Simulation summary

1. tetragonal Bi2 Cu1 In8 Ni1 [I4/mmm, no. 139]: HSE06 cell volume (24 atoms) 624.4 Å³
2. cubic F2 Pb1 [Fm-3m, no. 225]: r²SCAN, at 300 K with vibrations unit cell volume (12 atoms) 214.0 Å³
3. HfZrO4 [P-4m2]: SevenNet-l3i5 (machine-learned potential) cell volume (6 atoms) 69.07 Å³, volume per atom 11.51 Å³
4. RhAsSe [Pmn21]: r²SCAN+rVV10 conventional cell volume 108.7 Å³, number of atoms in the cell 6
5. LuScCr4Si4 [C2/m]: r2SCAN cell volume (Z = 2) 319.2 Å³
6. rhombohedral Ca1 I1 Mg1 Sb1 [R-3m, no. 166]: HSE06+D3 unit cell volume (hexagonal axes) 805.6 Å³, number of atoms in the cell 24
7. CuGaTe2 [R3m]: PET-MAD-S 1.6 (machine-learned potential) cell volume (hexagonal axes, 12 atoms) 331.2 Å³
8. cubic Cu1 S8 Sc6 [Fm-3m, no. 225]: r²SCAN+rVV10 conventional cell volume (Z = 4) 1096 Å³, volume per atom 18.26 Å³
9. tetragonal Pt1 Rh2 Y3 [P4/mmm, no. 123]: PBEsol unit-cell volume (6 atoms) 118.6 Å³
10. tetragonal Br1 Li1 O2 [P4_2/ncm, no. 138]: LDA (remark: doubtful: it relaxed to a cell whose proportions differ from the given one's by over 8%) cell volume V 197.2 Å³, number of formula units Z 4, volume per atom 12.32 Å³
11. NiCo3Ge3Si [R3]: PBEsol conventional cell volume (hexagonal axes, Z = 3) 280.6 Å³
12. C16H11FO4 [P-1]: r²SCAN+rVV10 cell volume V 607.4 Å³, number of formula units Z 2
13. triclinic B4 Li6 O12 Zn3 [P-1, no. 2]: r2SCAN unit cell volume 497.5 Å³, number of formula units Z 2
14. CTi2 [P-3m1]: r2SCAN volume of the unit cell 39.83 Å³, number of atoms in the cell 3
15. monoclinic ordered Al2Se1.5Te1.5 [P2/m, no. 10]: LDA cell volume 235.4 Å³, number of atoms in the cell 10
16. trigonal Ba1 Na1 O4 V1 [P3m1, no. 156]: r²SCAN+U unit cell volume (Z = 2) 214.8 Å³
17. trigonal Cr4 Hf1 N6 Zr1 [P3m1, no. 156]: PBE cell volume 119.6 Å³, number of formula units Z 1
18. hexagonal InGaO3: r²SCANh cell volume V (10 atoms) 113.9 Å³, volume per atom 11.39 Å³
19. C12H12N2Te2 [P-1]: r²SCAN+D3(BJ) conventional cell volume (28 atoms) 315.8 Å³
20. orthorhombic Ag1 Re3 [Cmmm, no. 65]: PBEsol cell volume 121.9 Å³, number of formula units Z 2
21. CuSeO4 [P-1]: r²SCAN+U+rVV10 volume of the unit cell 424.4 Å³, number of atoms in the cell 36
22. tetragonal Ag2 O1 [P4_2/mnm, no. 136]: PBEsol unit cell volume 91.74 Å³, number of formula units Z 2
23. monoclinic Nb2 Pd1 Te6 [C2/m, no. 12]: r²SCAN+rVV10 conventional cell volume (Z = 2) 491.3 Å³
24. anatase HfO2: MS2 conventional cell volume (12 atoms) 167.9 Å³, volume per atom 13.99 Å³